Simulation summary

r2SCAN+rVV10 run on Fm-3m TiC(100) on Cmc21 BaZnF4(010) (remark: this method failed a lab check: work of separation) finished: ideal work of separation = 0.42 J m⁻²
r2SCAN+U run on triclinic SrZnNi(PO4)2 (space group P-1, #2), at 300 K finished: lattice thermal conductivity along the a axis = 3.3 W m-1 K-1, lattice thermal conductivity along the b axis = 2.5 W m-1 K-1, lattice thermal conductivity κl in the c direction = 2.6 W m-1 K-1